When the Ru₂Si/Si (110) contact, with Pt segregation is calculated with DFT (r2SCAN), the energy per unit interface area is -0.63 J/m^2.